According to HSE06, monoclinic CuPtWO6 in #7 has a max abs(m) in Cu atomic spheres of 0.77 μ_B. At the HSE06 level, cubic RbAg7Br12 in #204 shows a max abs(m) in Ag atomic spheres of 0.24 μ_B and a max abs(m) in Br atomic spheres of 0.19 μ_B. According to HSE06, rhombohedral K4LiRh3O8 in #166 has a max abs(m) in Rh atomic spheres of 0.51 μ_B and a max abs(m) in O atomic spheres of 0.12 μ_B. At the HSE06 level, rhombohedral La7OsBr12 in #148 shows a max abs(m) in La atomic spheres of 0.20 μ_B.